Formula	Space group	Method	Result
CuAg₂AsS₄	#82	r2SCAN	shear elastic modulus 15.8 GPa; Young modulus 43.9 GPa; transverse contraction ratio 0.39; calculated density 4.77 g/cm³; bulk modulus 63.9 GPa; universal anisotropy factor A_U 0.64
K2Fe(SO4)2·2H2O	P-1	r2SCAN+U	shear elastic modulus 17.6 GPa; Young modulus 45.4 GPa; transverse contraction ratio 0.29; calculated density 2.70 g/cm³; bulk modulus 32.4 GPa; universal anisotropy factor A_U 1.3
AlMn₅V₄	#83	r2SCAN	shear elastic modulus 82 GPa; Young modulus 191 GPa
AuAsOS	#4	r2SCAN	shear elastic modulus 7.9 GPa; Young modulus 20.0 GPa; transverse contraction ratio 0.27; calculated density 5.78 g/cm³; bulk modulus 12.1 GPa; universal anisotropy factor A_U 2.2
ZrSc₂YN₄	#160	r2SCAN	shear elastic modulus 158 GPa; Young modulus 380 GPa; transverse contraction ratio 0.20; calculated density 5.50 g/cm³; bulk modulus 211 GPa; universal anisotropy factor A_U 0.00
Al₂ZrSi	#139	r2SCAN	shear elastic modulus 77.9 GPa; Young modulus 192 GPa; transverse contraction ratio 0.23; calculated density 4.32 g/cm³; bulk modulus 117 GPa; universal anisotropy factor A_U 0.75
Ni₄NaO₈	#12	r2SCAN	shear elastic modulus 66 GPa; Young modulus 172 GPa
SnSrSe₂	#123	r2SCAN+rVV10	shear elastic modulus 27.6 GPa; Young modulus 70.2 GPa; transverse contraction ratio 0.27; calculated density 5.27 g/cm³; bulk modulus 50.9 GPa; universal anisotropy factor A_U 2.1
TiAg₂Te₃	#12	r2SCAN+rVV10	shear elastic modulus 18.3 GPa; Young modulus 48.0 GPa; transverse contraction ratio 0.31; calculated density 6.84 g/cm³; bulk modulus 41.1 GPa; universal anisotropy factor A_U 1.0
Ir₂MoMg	#123	r2SCAN	shear elastic modulus 124 GPa; Young modulus 311 GPa; transverse contraction ratio 0.25; calculated density 14.1 g/cm³; bulk modulus 205 GPa; universal anisotropy factor A_U 0.62
ZnAuPd₂	#139	r2SCAN	shear elastic modulus 34.7 GPa; Young modulus 97.2 GPa; transverse contraction ratio 0.40; calculated density 13 g/cm³; bulk modulus 162 GPa; universal anisotropy factor A_U 2.8
HgBe4I10	I-4	r2SCAN	shear elastic modulus 3 GPa; Young modulus 6 GPa
Pt₆MnMg	#123	r2SCAN	shear elastic modulus 89.8 GPa; Young modulus 236 GPa; transverse contraction ratio 0.32; calculated density 17.2 g/cm³; bulk modulus 216 GPa; universal anisotropy factor A_U 0.39
Ta₂Ni₄O₉	#60	r2SCAN+U	shear elastic modulus 80 GPa; Young modulus 209 GPa
Ga₃Co₄Sc	#123	r2SCAN	shear elastic modulus 90.6 GPa; Young modulus 226 GPa; transverse contraction ratio 0.25; calculated density 8.15 g/cm³; bulk modulus 148 GPa; universal anisotropy factor A_U 0.30
NdLiGe	#189	r2SCAN	shear elastic modulus 42.0 GPa; Young modulus 102 GPa; transverse contraction ratio 0.21; calculated density 5.53 g/cm³; bulk modulus 57.7 GPa; universal anisotropy factor A_U 0.28
Re₂CoBa₄O₁₂	#166	r2SCAN+U	shear elastic modulus 51.9 GPa; Young modulus 134 GPa; transverse contraction ratio 0.29; calculated density 7.43 g/cm³; bulk modulus 107 GPa; universal anisotropy factor A_U 0.55
Li2BaSiTe4	I-42m	r2SCAN	shear elastic modulus 15 GPa; Young modulus 38 GPa
C₅H₉Cl₅MoNO₂	#4	r2SCAN+rVV10	shear elastic modulus 7.1 GPa; Young modulus 18.1 GPa; transverse contraction ratio 0.28; calculated density 2.17 g/cm³; bulk modulus 13.2 GPa; universal anisotropy factor A_U 0.64
Sc₄O	#64	r2SCAN+rVV10	shear elastic modulus 43 GPa; Young modulus 109 GPa
γ-tungsten oxide (W₁₈O₄₉)	-	r2SCAN	shear elastic modulus 104 GPa; Young modulus 268 GPa
La7Ti4OsO21	P3c1	r2SCAN+U	shear elastic modulus 76 GPa; Young modulus 197 GPa
Ru₂LaSb₂	#129	r2SCAN	shear elastic modulus 44.4 GPa; Young modulus 120 GPa; transverse contraction ratio 0.35; calculated density 8.97 g/cm³; bulk modulus 133 GPa; universal anisotropy factor A_U 0.02
Ni₂Co	#71	r2SCAN	shear elastic modulus 102 GPa; Young modulus 266 GPa; transverse contraction ratio 0.30; calculated density 9.24 g/cm³; bulk modulus 223 GPa; universal anisotropy factor A_U 1.9
Co₃FeMnSi	#156	r2SCAN	shear elastic modulus 123 GPa; Young modulus 313 GPa
TlGe2BO6	I41/a	r2SCAN	shear elastic modulus 32 GPa; Young modulus 83 GPa
Hg₅TeSe₄	#156	r2SCAN+rVV10	shear elastic modulus 12 GPa; Young modulus 32 GPa
BaAl(BO3)F2	P-62c	r2SCAN	shear elastic modulus 43.0 GPa; Young modulus 109 GPa; transverse contraction ratio 0.27; calculated density 4.47 g/cm³; bulk modulus 74.7 GPa; universal anisotropy factor A_U 0.23
Sn₄PtPd	#123	r2SCAN	shear elastic modulus 26.8 GPa; Young modulus 73.7 GPa; transverse contraction ratio 0.38; calculated density 9.49 g/cm³; bulk modulus 98.6 GPa; universal anisotropy factor A_U 0.01
CuCo₃	#166	r2SCAN	shear elastic modulus 89.9 GPa; Young modulus 235 GPa; transverse contraction ratio 0.30; calculated density 9.11 g/cm³; bulk modulus 200 GPa; universal anisotropy factor A_U 1.6
Sc3Au2In2	Cmmm	r2SCAN	shear elastic modulus 36.8 GPa; Young modulus 96.5 GPa; transverse contraction ratio 0.31; calculated density 8.58 g/cm³; bulk modulus 83.7 GPa; universal anisotropy factor A_U 0.83
Ga₃RuCo₂Zr₃	#189	r2SCAN	shear elastic modulus 68.4 GPa; Young modulus 178 GPa; transverse contraction ratio 0.30; calculated density 8.12 g/cm³; bulk modulus 150 GPa; universal anisotropy factor A_U 0.11